First-principles data

Task: estimate the r²SCAN+rVV10 result for hexagonal InGaO₃.
Answer: electron effective mass m* 0.23 m_0

Task: estimate the DFT (LDA) result for cubic rubidium sulfide (at 2 GPa).
Answer: electron effective mass m* 0.32 m_0

Q: What does mBJ give for sphalerite zinc selenide (+2.25% biaxial strain in the (001) plane, other dimensions held)?
A: The electron effective mass m* is 0.19 m_0.
Experiment gives unstrained ZnSe (F-43m) an electron mass of 0.16 m_e (zone-centre band edge, estimated for 0 K).

Task: estimate the DFT (r2SCAN) result for CdZnTe2 (space group P-4m2).
Answer: electron effective mass m* 0.10 m_0

Task: estimate the DFT (LDA) result for B1 strontium sulfide (+1.2% uniaxial strain along [111]).
Answer: electron effective mass m* 0.39 m_0

Q: What does DFT (r2SCAN) give for Sc2InGaO6 (space group R3) (+3% uniaxial strain along [1-100])?
A: The electron effective mass m* is 0.44 m_0.

Task: estimate the PBE+D3(BJ) result for Zn₂SSe (space group P4̄m2) (+0.75% biaxial strain in the (110) plane).
Answer: electron effective mass m* 0.14 m_0

Q: What does DFT (r2SCAN) give for CaMn₅As₄ (space group P3̄m1)?
A: The electron effective mass m* is 0.93 m_0.

Q: What does r²SCAN+rVV10 give for LiAgBr₂ (space group I4̄2d)?
A: The electron effective mass m* is 0.37 m_0.

Q: What does DFT (LDA) give for Sn₃GeSi₈ (space group C2) (remark: doubtful: it relaxed to a cell whose proportions differ from the given one's by over 8%)?
A: The electron effective mass m* is 0.26 m_0.

Q: What does DFT (r2SCAN) give for SrCu₂GeSe₄ (space group Ama2)?
A: The electron effective mass m* is 0.58 m_0.

Task: estimate the PBE+D3(BJ) result for K₆Cl₅I (space group Cmmm).
Answer: electron effective mass m* 0.42 m_0